First-principles data

LiCl2 (space group P-1, No. 2); PBEsol; unit-cell volume (6 atoms) 135.6 Å³
Cd4Se3Te (space group Cm); Stillinger-Weber (force field); unit-cell volume 466.8 Å³; number of atoms in the cell 16
Ge3Si3N8 (space group Cc); PBE; unit-cell volume 652.9 Å³; number of formula units Z 4
Ga2ScBN4 (space group Pm, No. 6); SevenNet-l3i5 (machine-learned potential); unit-cell volume 87.43 Å³; number of atoms in the cell 8; volume per atom 10.93 Å³
ordered Mg0.5Cd0.5Pt2Ga (space group Cmmm, No. 65); r2SCAN+rVV10; unit-cell volume 245.5 Å³; number of atoms in the cell 16; volume per atom 15.34 Å³
Mg4Zn3O7 (space group R-3m, No. 166); SevenNet-l3i5 (machine-learned potential); unit-cell volume (hexagonal axes) 415.1 Å³; number of formula units Z 3; volume per atom 9.883 Å³
CaInZnSi2 (space group I-4m2, No. 119); PBEsol; unit-cell volume 205.3 Å³; number of atoms in the cell 10; volume per atom 20.53 Å³
niobium monosulfide (NbS) (space group P-6m2, No. 187); PET-OMat-S (machine-learned potential); unit-cell volume (Z = 1) 31.70 Å³
ordered NaBr0.25Cl0.75 (space group Pm-3m, No. 221); r2SCAN; unit-cell volume 183.5 Å³; number of atoms in the cell 8
In3GaAl2As6 (space group Cm, No. 8); PET-OMAD-S (machine-learned potential); unit-cell volume 609.6 Å³; number of formula units Z 2
CdHg4ZnSe6 (space group Cm, No. 8); r2SCAN; unit-cell volume 675.9 Å³; number of formula units Z 2
BiNbC2 (space group R3m, No. 160); r2SCAN+rVV10; unit-cell volume (hexagonal axes) 231.5 Å³; number of formula units Z 3
Pb4ZnSe2Te3 (space group R3m); GFN1-xTB (tight binding); unit-cell volume (hexagonal axes) 828.9 Å³; number of atoms in the cell 30
LuZrInAl (space group P4mm); r2SCAN+SOC; unit-cell volume (Z = 1) 86.27 Å³; volume per atom 21.57 Å³
VAu3Cu2 (space group P4/mmm, No. 123); LDA (remark: not the ground state; doubtful); unit-cell volume 84.50 Å³; number of atoms in the cell 6
LaCuRuGe2 (space group F222, No. 22); BEEF-vdW; unit-cell volume 380.5 Å³; number of formula units Z 4
Fe2PtGa3 (space group P4/mmm); r2SCAN (remark: doubtful: it relaxed to a cell whose proportions differ from the given one's by over 8%); unit-cell volume 80.85 Å³; number of formula units Z 1; volume per atom 13.48 Å³
MgPdIn4 (space group I4/mcm, No. 140); r2SCAN; unit-cell volume (24 atoms) 533.8 Å³
HfNbGaC (space group P-3m1, No. 164); r2SCAN; unit-cell volume 122.5 Å³; number of atoms in the cell 8
NbInBi (space group Cc, No. 9); PBE; unit-cell volume (24 atoms) 578.7 Å³
Tl2SeS (space group Ima2, No. 46); PET-OMat-S (machine-learned potential); unit-cell volume 466.1 Å³; number of formula units Z 4
hexagonal close-packed niobium metal; PET-OMAD-S (machine-learned potential); unit-cell volume 36.10 Å³; number of atoms in the cell 2; volume per atom 18.05 Å³
Cd3B2Si3C2 (space group P-6m2, No. 187); PET-OMAD-S (machine-learned potential); unit-cell volume 141.9 Å³; number of formula units Z 1; volume per atom 14.19 Å³
rock-salt CdS (space group Fm-3m); PBE+D3(BJ); unit-cell volume (Z = 4) 158.6 Å³
HfSnO4 (space group Pmmm); LDA; unit-cell volume (12 atoms) 144.7 Å³
ordered InSe0.25S0.75 (space group Cm, No. 8); HSE06+D3(BJ); unit-cell volume (16 atoms) 419.1 Å³; volume per atom 26.19 Å³
TlCu2SbSe4 (space group P3121); r2SCAN+rVV10; unit-cell volume (Z = 3) 612.7 Å³
Hg2SnSe2Te (space group I4/mmm, No. 139); PET-OMat-S (machine-learned potential); unit-cell volume 329.7 Å³; number of atoms in the cell 12; volume per atom 27.48 Å³
tungsten(VI) oxide (WO3) (space group P4/nmm, No. 129); PBEsol; unit-cell volume 111.2 Å³; number of formula units Z 2
CuAl2-type RhZr2; PBEsol; unit-cell volume (12 atoms) 230.4 Å³
cubic ferroferric oxide; r2SCAN+rVV10; unit-cell volume (Z = 8) 599.0 Å³
potassium hydrogen sulfide (KHS) (space group P21/m, No. 11); vdW-DF3-opt1; unit-cell volume (Z = 2) 130.0 Å³; volume per atom 21.67 Å³